[PET-OMat-S (machine-learned potential)] InGa3PNAs2 in Pm, #6, SL with (m, n) = (2, 2): ΔHf = -0.16 eV/atom
[r2SCAN] α-La3Al11: width of the hyperbolic region = 0.00 eV, absorptive part ε2 of the interband dielectric function averaged from 800 to 2500 nm = 58
[r2SCAN+rVV10] amorphous Si–C–N–H (21 at.% Si, 48 at.% C, 23 at.% N and 8 at.% H, ρ = 2.796 g/cm³) (remark: a learned potential made the glass): elastic modulus = 275.789 GPa, CN_avg = 3.324, average bond distance = 1.617 angstrom, formation energy per atom (E_form) = -0.156 eV/atom, P = 7.350 GPa
[r2SCAN] AlInSe2 in R3m: crystallographic density Dx = 5.331 g/cc, average nearest-neighbour interatomic distance = 2.733 angstrom, unit cell dimension a = 3.742 angstrom, unit cell dimension c = 23.11 angstrom, average nearest-neighbor distance at the 6-coordinate Al site = 2.577 angstrom
[r2SCAN] ZrMoCN in P31m, #157: V/N = 12.1 Å³ per atom
[r2SCAN+D3(BJ)-ATM] Cs2GeF2Cl4 in I4/mmm, #139, (001) biaxial strain, ε∥ = +3%, ε⊥ = 0: mean clamped-ion dielectric constant = 2.349, zero-frequency electronic refractive index (directional average) = 1.533, double refraction (ne − no) = -0.057
[HSE06] CsDyCdSe3 in Cmcm, #63: ΔHf = -1.55 eV/atom
[MACE-MPA-0 (machine-learned potential)] Zn2Ga2O5 in R3m, #160: c44 = 49.07 GPa, Poisson's ratio (Hill) = 0.364, longitudinal wave speed cL in a polycrystal = 6.194 km/s, transverse wave speed cT in a polycrystalline solid = 2.867 km/s, Debye temperature (elastic) = 426.9 K